Computed values

Formula, Symmetry, System, Method, Remark, Result, measured
Tl3ThCl7, Cm, -, r2SCAN shifted to the HSE06 gap with spin–orbit coupling, -, refractive index in the long-wavelength limit 1.97; ε∞ 3.88; n(589 nm) 2.03; optical birefringence (λ → ∞) 0.025; Δn(589 nm) 0.029; V-number 23, -
C12H14N2O2S4, "P2_1/c, no. 14", -, r2SCAN+rVV10 shifted to the HSE06 gap, -, calculated E_onset − Eg 0.00 eV; energy at which direct absorption first reaches 10 per micrometre 2.06 eV; photovoltaic efficiency limit of a 0.5 μm film from direct optical transitions 21.7 %, -
4H-ZnS, -, -, DFT-r2SCAN, -, "lowest zone-center optical phonon frequency (negative if imaginary) 57.01 cm⁻¹; average κL at 300 K 30.66 W/(m·K); κL perpendicular to c at 300 K 31.35 W/(m·K); lattice thermal conductivity parallel to c (300 K) 29.29 W/(m·K); isotopically pure lattice thermal conductivity κ_pure at 300 K, averaged over x, y and z 33.53 W/(m·K)", "ZnS (F-43m): thermal conductivity 27 W/(m K) (m-ZnS grade); ZnS (phase not stated): thermal conductivity 27 W/(m K) (grade ZnS(m)); ZnS (wurtzite, P63mc): thermal conductivity 27 W/(m K) (in the basal plane)"
Fe17Ho2C3, "R-3m, no. 166", -, DFT-r2SCAN, -, average net Bader charge per Ho atom 1.69 e; average net Bader charge per Fe atom 0.05 e; average net Bader charge per C atom -1.43 e, -
PdSn3 deposited on F-terminated diamond(111), -, -, DFT-r2SCAN, -, interface energy E_int -5.09 J/m2, -
zinc-blende InP, "F-43m, no. 216", Sr incorporated on the In sublattice (Sr_{In}), DD-RSH-CAM, -, "ZPL energy for electron capture by the 0 charge state 0.99 eV; E_rel (e⁻ capture at q = 0) 0.31 eV; mean phonon energy ħω for electron capture at q = 0 19 meV; Huang–Rhys factor S (lower bound, electron capture, q = 0) 15.9; classical electron capture barrier ΔEb (initial charge 0) 0.38 eV; PL band maximum ħω_max for radiative capture of a CBM electron in charge state 0 0.68 eV", -
Mn2As, "P4/nmm, no. 129", -, DFT-r2SCAN, -, arsenic electric field gradient (Vzz) -1.04 ×10²¹ V/m²; EFG asymmetry parameter η at the As site 0.00; As quadrupolar coupling magnitude 7.81 MHz; frequency of the uppermost As NQR line 3.90 MHz, -
GaMn, "R-3m, no. 166", -, DFT-r2SCAN, -, number of 3d electrons per manganese atom in filled states 5.7; barycentre of the filled part of the Mn 3d band referenced to the Fermi energy -2.53 eV; number of 4s electrons per gallium atom in filled states 1.2; barycentre of the filled part of the Ga 4s band referenced to the Fermi energy -6.64 eV; number of 4p electrons per gallium atom in filled states 2.4; barycentre of the filled part of the Ga 4p band referenced to the Fermi energy -3.80 eV, -
Ag5AsO4F2, "Amm2, no. 38", conduction electrons, r2SCAN with spin–orbit coupling, "The undoped crystal's own electrons and holes change the coefficient by 10 μV/K or more up to 10¹⁹ per cm³ at 300 K, up to 10¹⁹ at 600 K and up to 10²⁰ at 900 K, and the second set's often at heavier doping and lower temperature too. Those values hang on the gap, and on giving electrons and holes the same relaxation time. r2SCAN usually makes a gap too narrow. HSE06 gives these bands a gap of 1.15 eV", thermoelectric power (TEP) at 600 K with doping of 1e+18 per cubic centimetre -70 μV/K; thermoelectric power (TEP) at 600 K with doping of 1e+19 per cubic centimetre -80 μV/K; thermoelectric power (TEP) at 600 K with doping of 1e+20 per cubic centimetre -90 μV/K, -
Rb3Cs5Br8, "R-3m, no. 166", -, r2SCAN+rVV10, -, volume 44 A^3/atom, -
Co21Sc2B6, "Fm-3m, no. 225", -, DFT-r2SCAN, -, scandium phonon band centre 239 cm⁻¹; cobalt phonon band centre 210 cm⁻¹; boron phonon band centre 486 cm⁻¹, -
NbLiCl6, "R-3, no. 148", H in an interstitial position (H_{i}), r2SCAN+rVV10 with HSE06 band edges, "further charges may be stable; The perfect crystal gains by a distortion that a defect or a carrier set off in another calculation, so it is probably unstable at 0 K, and these numbers are for the undistorted form", (+/0) CTL above the VBM 2.40 eV; (+/0) CTL below the CBM 0.73 eV, -